{"compound": "CuNi4S8", "space_group": "F-43m", "method": "r²SCAN", "ρ_calc [g cm⁻³]": 4.34, "energy relative to competing phases [meV/atom]": 52, "E_coh per atom [eV atom⁻¹]": 3.93, "N(E_F) [per eV per atom]": 0.41}
{"compound": "amorphous As15Sb19Se66 (at.%)", "method": "r2SCAN+rVV10", "remark": "a learned potential made the glass", "density d [g cm⁻³]": 4.84}